| crystal | space group | method | result |
|---|---|---|---|
| trigonal Ti2Mo3Ni | P3m1 | EAM (force field) | cell volume (Z = 1) 98.74 Å³ |
| HfZr2N3 | I4/mmm | DFT-PBEsol | unit cell volume (12 atoms) 140.0 Å³; volume per atom 11.66 Å³ |
| triclinic Lu(IO3)(SO4) | P-1 | r2SCAN+rVV10 | unit cell volume 283.4 Å³; number of formula units Z 2 |
| monoclinic HfHgGa2 | C2/m | MACE-MPA-0 (machine-learned potential) | unit-cell volume (Z = 2) 147.7 Å³ |
| monoclinic SnSi5N8 | Pm | MS2 | unit cell volume 157.4 Å³; number of formula units Z 1 |
| CsRbIn2I6 | Cm | DFT-PBEsol | volume of the unit cell 1031 Å³; number of formula units Z 2 |
| trigonal ScGa3Al2 | P-3m1 | WC | unit cell volume 103.5 Å³; number of atoms in the cell 6; volume per atom 17.25 Å³ |
| rock-salt NaCl | Fm-3m | TPSS | unit cell volume (8 atoms) 183.5 Å³ |